Simulation summary

formula & space group & theory & result \\
\hline
CrMg$_2$SbO$_6$ & P2$_1$/m, No. 11 & r²SCAN+U & elastic modulus c$_{44}$ 83.9 GPa; elastic modulus c$_{55}$ 104 GPa; elastic modulus c$_{66}$ 93.5 GPa; elastic modulus c$_{15}$ 0.7 GPa; elastic modulus c$_{25}$ -3.2 GPa; elastic modulus c$_{35}$ 5.8 GPa \\
BaMn3O6 & C2/m & r²SCAN+U & elastic modulus c$_{46}$ -2.3 GPa \\
CoMnS$_3$ (cobalt manganese sulfide) & P$\bar{1}$, No. 2 & r2SCAN & elastic modulus c$_{24}$ -4.5 GPa; elastic modulus c$_{25}$ -5.6 GPa; elastic modulus c$_{26}$ -0.8 GPa; elastic modulus c$_{34}$ -19.3 GPa; elastic modulus c$_{35}$ -11.4 GPa; elastic modulus c$_{36}$ -2.4 GPa \\
Ca3PdAl3 & C2/m & r2SCAN & elastic modulus c$_{44}$ 33.6 GPa; elastic modulus c$_{55}$ 34.5 GPa; elastic modulus c$_{66}$ 21.8 GPa; elastic modulus c$_{15}$ -1.1 GPa; elastic modulus c$_{25}$ 8.0 GPa; elastic modulus c$_{35}$ -4.1 GPa \\